Simulation summary

DFT-r2SCAN predicts that orthorhombic Cr4NiB4H (Immm, orthorhombic) has a volume of the unit cell of 162.0 Å³ and a number of formula units Z of 2.

r2SCAN+D3(BJ) predicts that B5P2AsSb2 (Imm2) has a volume of the unit cell of 285.7 Å³ and a number of formula units Z of 2.

DFT-PBEsol gives PdPtGe (I-4m2) a volume of the unit cell (Z = 2) of 97.49 Å³.

DFT-r2SCAN gives tetragonal BaMg2Cd4 (I4/mmm, tetragonal) a volume of the unit cell (Z = 2) of 352.4 Å³.